| crystal | symmetry | theory | relative coherence contribution to the lattice thermal conductivity at 300 K (BTE, HSE06) [%] | ratio of maximum to minimum directional lattice thermal conductivity at 300 K from the Boltzmann transport equation with HSE06 | κ<sub>L</sub> along the lowest-κ direction at 300 K (HSE06, BTE) [W/m·K] | average phonon linewidth-to-frequency ratio at 300 K from the Boltzmann transport equation with HSE06 [%] | average κ<sub>L</sub> at 300 K (HSE06, BTE) [W/m·K] | average lattice thermal conductivity at 300 K for a grain size of 20 nm (HSE06) [W/m·K] |
|---|---|---|---|---|---|---|---|---|
| orthorhombic HfY<sub>2</sub>O<sub>5</sub> | Cmcm | Boltzmann equation in the hybrid HSE06 | 3.09 | 1.58 | 8.10 | 1.65 | 10.95 | 3.89 |